At the MACE-MPA-0 (machine-learned potential) level, BiSeO in I4/mmm shows a cell volume (Z = 4) of 254.1 Å³.

According to r2SCAN+rVV10, Zr3Te2S4 in P3m1 has a volume of the conventional unit cell (Z = 1) of 229.6 Å³ and a volume per atom of 25.51 Å³.

At the r²SCAN level, KCuAu2S2 in P2/c shows a unit cell volume of 305.0 Å³, a number of formula units Z of 2 and a volume per atom of 25.42 Å³.

According to r2SCAN+D3, scheelite-type strontium molybdate has a volume of the conventional unit cell (Z = 4) of 346.3 Å³.

At the PET-OMat-S+D3(BJ) (machine-learned potential) level, BiSb₃SeTe₅ in Cm shows a cell volume V (Z = 2) of 625.5 Å³.

According to PBE+U, barium nickel vanadate in R-3 has a volume of the conventional unit cell (hexagonal axes) of 514.4 Å³ and a number of formula units Z of 3.

At the GGA-PBEsol level, VW₇ in P4/mmm shows a unit cell volume of 122.8 Å³ and a number of atoms in the cell of 8.

According to r²SCAN, Hf₄SbAs₂P in P-6m2 has a unit cell volume of 162.2 Å³ and a number of formula units Z of 1.